First-principles data

crystal, space group, theory, unit cell volume [Å³], number of formula units Z
PuPdAs, P6₃/mmc, r2SCAN meta-GGA, 125.8, 2